crystal & space group & case & method & remark & result \\
\hline
Ag2BaSiS4 & I-42m & - & r2SCAN+rVV10 & - & net moment 0.00 μB/atom \\
CuRhZrSc & F-43m & under biaxial strain of +2.25% in the (001) plane & DFT (PBEsol) & - & density of states within about 0.2 eV of the Fermi level 0.760 states/eV per atom; mean Fermi velocity 3.810 10⁵ m/s; energy relative to the unstrained cell 7.411 meV/atom; mean in-plane stress, positive in tension 3.126 GPa \\
BaZn2B2O6 & P212121 & free carriers (electrons) & HSE06 with spin–orbit coupling & - & highest power factor over relaxation time (300 K) 2.9 ×10¹⁰ W/(m K² s); highest power factor over relaxation time (600 K) 7.9 ×10¹⁰ W/(m K² s); highest power factor over relaxation time (900 K) 14 ×10¹⁰ W/(m K² s) \\
Ru4Zr5Sc & P4/mmm & - & r2SCAN meta-GGA & - & plasma frequency 2.92 eV; rms Fermi velocity 3.75 ×10⁵ m/s; resistivity times mean free path 24.1 ×10⁻¹⁶ Ω m²; lowest plasma frequency 2.39 eV; highest plasma frequency 3.16 eV; resistivity times mean free path along best axis 21.1 ×10⁻¹⁶ Ω m² \\
Sc4GaGeN2 & P-6m2 & - & r2SCAN meta-GGA & - & permittivity at 633 nm (ε1) -0.82; permittivity at 633 nm (ε2) 12 \\
cubic barium metastannate & - & at a temperature of 300 K & r2SCAN meta-GGA & - & median free path (heat carriers) 15 nm; median speed (heat carriers) 3.3 km/s; median lifetime (heat carriers) 6.7 ps \\
Zn3AuPtIrZr3 & P-6 & - & r2SCAN meta-GGA & - & absorption of a small sphere in water (400 to 700 nm) 14 μm²/μm³; absorption of a small sphere in water (700 to 1350 nm) 5.7 μm²/μm³ \\
CoRuAl2 & P4/mmm & - & r2SCAN meta-GGA & - & shear modulus 126 GPa; Young's modulus 306 GPa; Poisson ratio 0.21; density 7.13 g/cm³; hydrostatic bulk modulus 175 GPa \\
NiZrB4 & Cmmm & - & r2SCAN meta-GGA & - & quadrupole coupling size (Ni) 13.0 MHz; highest NQR line (Ni) 6.54 MHz \\
Ru2MgP2 & I4/mmm & - & r2SCAN meta-GGA & - & absorption of a small sphere in water (400 to 700 nm) 14 μm²/μm³; absorption of a small sphere in water (700 to 1350 nm) 8.3 μm²/μm³ \\
HfCd2Na3O6 & C2/m & - & r2SCAN meta-GGA & - & sizes of spin moments (with spin-orbit coupling, O) 0.15 μB; net spin moment (with spin-orbit coupling) 1.00 μB per formula unit \\
HgCuTe2 & I-42d & - & r2SCAN meta-GGA & - & shear modulus 11 GPa; Young's modulus 32 GPa \\
normal spinel dimagnesium titanate & - & Ti_Mg & r2SCAN with HSE06 band edges & further charges may be stable & zero phonon line (hole capture at charge +1) 3.58 eV; relaxation energy (hole capture at charge +1) 0.87 eV; mean phonon energy (hole capture at charge +1) 88 meV; lower bound on the Huang Rhys factor (hole capture at charge +1) 9.9; classical barrier to nonradiative capture (hole capture at charge +1) 2.10 eV; emission peak if radiative (hole capture at charge +1) 2.70 eV \\
SrPt2ZnIn & I-4m2 & neutral Pt vacancy, 25-atom cell, from the pure elements & WC & doubtful: it includes the strain energy of another functional's geometry & defect formation energy 1.67 eV \\
chalcopyrite zinc silicon diphosphide & - & - & r2SCAN meta-GGA & - & shear modulus 60 GPa; Young's modulus 148 GPa \\
ZrPd2Sb & P63/mmc & - & r2SCAN meta-GGA & - & shear modulus 40.0 GPa; Young's modulus 110 GPa; Poisson ratio 0.38; density 9.46 g/cm³; hydrostatic bulk modulus 146 GPa; universal anisotropy index 0.30 \\